Task: estimate the r2SCAN result for La2Pd4AuGe3 in P-4m2.
Answer: d_NN(Pd–Ge) 2.43 Å, d_NN(Pd–Au) 2.65 Å and d_NN(La–Pd) 3.27 Å

Task: estimate the r2SCAN result for Ba3O2(PO4) in Cm.
Answer: rigidity modulus 16.5 GPa, elastic modulus 44.4 GPa, transverse contraction ratio 0.35, density ρ 4.68 g/cm3, bulk modulus under hydrostatic loading 47.0 GPa and universal anisotropy index (5G_V/G_R + K_V/K_R − 6) 1.9

Q: What does r2SCAN give for La2ZnIn3 in Pmm2?
A: The calculated band gap is 0.0 eV.

Q: What does r2SCAN+rVV10 with HSE06 band edges give for InN(11-20) on an AlSb(110) substrate?
A: The VBO (InN relative to AlSb) is -1.10 eV and the CBO (InN relative to AlSb) is -1.97 eV.

Task: estimate the r2SCAN result for Y4Pd12Cu in Im-3m, #229.
Answer: ε″ (interband, 3 eV) 19 and ε″ (interband, 5 eV) 8.0

Task: estimate the PET-OMAD-S (machine-learned potential) result for La3In2Ga in P-3m1 (+1.5% uniaxial strain along [11-20]) (remark: doubtful: this method may have relaxed the cell to another structure than the given one).
Answer: lowest zone-centre optic mode frequency (negative when imaginary) 21.28 cm-1

Q: What does r2SCAN with HSE06 band edges give for a F interstitial in Ba4La3F17 in P1, #1?
A: The zero-phonon line energy E_ZPL for capture of an electron by the defect with charge 0 is 7.21 eV, the reorganisation energy λ for electron capture by a centre of charge 0 is 2.79 eV, the average phonon energy for electron capture in charge state 0 is 56 meV, the Huang–Rhys factor (lower bound) for electron capture in the 0 charge state is 50.2, the classical barrier height E_b for radiationless electron capture at defect charge 0 is 1.75 eV and the luminescence band maximum for radiative capture of an electron by the defect with charge 0 is 4.42 eV.

Task: estimate the r2SCAN result for Rb2TiSi3O9 in P63/m, #176.
Answer: magnetization M 0.0 Bohr magnetons per atom